Computed values

DFT (PBE) gives hexagonal SiGe in P63/mmc a unit cell volume of 73.37 Å³ and a number of atoms in the cell of 4.
DFT-LDA gives tetragonal GaAlO3 in I4/mcm a cell volume V (Z = 4) of 182.1 Å³.
r2SCAN meta-GGA gives orthorhombic RuB4 in Pmmn a unit cell volume (Z = 2) of 80.80 Å³.
r2SCAN+rVV10 predicts that rhombohedral Ca2Lu3P4 in R-3m has a cell volume (hexagonal axes, 27 atoms) of 667.2 Å³.
DFT (PBEsol) predicts that trigonal GaAlN2 in P3m1 has a cell volume of 87.32 Å³, a number of formula units Z of 2 and a volume per atom of 10.91 Å³.
r2SCAN+rVV10 gives orthorhombic TlCuHfS3 in Cmcm a unit-cell volume of 501.6 Å³ and a number of formula units Z of 4.
CHGNet 0.3.0+D3(BJ) (machine-learned potential) predicts that rhombohedral MgZnSSe in R3m has a unit cell volume (hexagonal axes, 12 atoms) of 271.1 Å³.
SCAN gives Ga2Al2P3As in Amm2 a cell volume of 336.6 Å³, a number of atoms in the cell of 16 and a volume per atom of 21.04 Å³.
r2SCAN meta-GGA predicts that trigonal Lu2Be3Si3C6 in P31m has a cell volume V (14 atoms) of 151.8 Å³.
MACE-MPA-0 (machine-learned potential) predicts that CSi3 in P-4m2 (remark: doubtful: it relaxed to a cell whose proportions differ from the given one's by over 8%) has a conventional cell volume of 57.75 Å³ and a number of atoms in the cell of 4.
r2SCAN meta-GGA gives cubic BPO4 in F-43m a cell volume of 318.1 Å³, a number of atoms in the cell of 24 and a volume per atom of 13.26 Å³.
r2SCAN meta-GGA predicts that hexagonal LuPtSn in P-62m has a unit cell volume of 187.8 Å³ and a number of formula units Z of 3.